Computed values

Task: estimate the r2SCAN+rVV10 result for monoclinic lithium lanthanum vanadium nitride (Li2LaVN3) (C2/m, #12).
Answer: volume of the conventional unit cell (Z = 4) 365.4 Å³ and volume per atom 13.05 Å³

Q: What does DFT (r2SCAN) give for monoclinic copper chromium telluride (Cu2CrTe3) (C2/m, #12)?
A: The unit cell volume is 564.0 Å³ and the number of formula units Z is 4.

Q: What does MEAM (force field) give for PdCo (P-3m1) (remark: not the ground state)?
A: The unit-cell volume (4 atoms) is 52.16 Å³ and the volume per atom is 13.04 Å³.

Task: estimate the DFT (PBEsol) result for tetragonal ordered Sn0.875Si0.125 (P-4m2, #115).
Answer: volume of the conventional unit cell (8 atoms) 260.7 Å³

Q: What does DFT (r2SCAN) give for cubic technetium ruthenium silicide (TcRuSi2) (Fm-3m, #225)?
A: The unit cell volume is 200.6 Å³ and the number of atoms in the cell is 16.

Task: estimate the SCAN result for tetragonal tin telluride (SnTe3) (P4/mmm, #123).
Answer: volume of the unit cell 126.3 Å³, number of atoms in the cell 4 and volume per atom 31.57 Å³

Q: What does DFT (PBEsol) give for trigonal ordered Sn0.25Ge0.625Si0.125 (P3m1, #156)?
A: The cell volume is 202.5 Å³, the number of atoms in the cell is 8 and the volume per atom is 25.31 Å³.

Task: estimate the PET-OMat-S (machine-learned potential) result for HgCu (R-3m).
Answer: cell volume (hexagonal axes, 6 atoms) 100.3 Å³

Q: What does PET-OMat-S (machine-learned potential) give for orthorhombic La4BiAs2Te (Imma, #74)?
A: The cell volume V is 1043 Å³ and the number of atoms in the cell is 32.

Q: What does r2SCAN+SOC give for rhombohedral In3BAsSb3 (R3m, #160)?
A: The cell volume V (hexagonal axes, Z = 3) is 701.5 Å³ and the volume per atom is 29.23 Å³.

Task: estimate the r2SCAN0 result for monoclinic barium strontium zinc oxide (Ba24Sr11ZnO36) (Pm, #6).
Answer: unit cell volume (72 atoms) 1413 Å³

Task: estimate the rSCAN result for tetragonal Ta-W-Ru compound TaW6Ru (P4/mmm, #123).
Answer: volume of the unit cell (Z = 1) 125.7 Å³ and volume per atom 15.71 Å³